First-principles data

Task: estimate the PET-OMat-S+D3(BJ) (machine-learned potential) result for ScBi3Se6 in R3m.
Answer: cell volume V (hexagonal axes) 815.4 Å³ and number of atoms in the cell 30

Task: estimate the TPSS result for orthorhombic SnSi2CGe2 in Imm2, No. 44.
Answer: cell volume V (Z = 2) 234.5 Å³

Task: estimate the MACE-MPA-0 (machine-learned potential) result for cubic Ba2YOsO6 in Fm-3m, No. 225 (remark: not the ground state).
Answer: cell volume V (40 atoms) 606.4 Å³ and volume per atom 15.16 Å³

Q: What does rev-vdW-DF2 give for monoclinic DyICl2 in C2/m, No. 12?
A: The cell volume V (Z = 4) is 546.9 Å³.